According to DFT-PBEsol, Sc2Mg5Sn2C (R-3m, No. 166) (wavelength: 532, thickness: 10) has a lowest plasma energy ħω_p over all polarisations of 1.18 eV, an optical reflectance for 532 nm light of 81 %, a plasmonic quality factor −ε1/ε2 at 532 nm of 1.82, a color coordinate L* of 93, an a* (CIE 1976 L*a*b*) of -1 and a color coordinate b* of 5.